Q: What does SCAN give for LiSnCl₃ [Pm]?
A: The unit-cell volume (Z = 1) is 138.2 Å³.